Simulation summary

crystal, symmetry, method, electronic heat capacity coefficient γ_el (r2SCAN functional) [mJ/(mol K²)]
Ho8Th, I4/mmm, r2SCAN with the coupling to phonons, 52.54
Y4ZrN5, I4/m, r2SCAN with the coupling to phonons, 4.57
Ti2GaN MAX phase, -, r2SCAN with the coupling to phonons, 5.03
Y3HgTe2, Immm, r2SCAN with the coupling to phonons, 6.98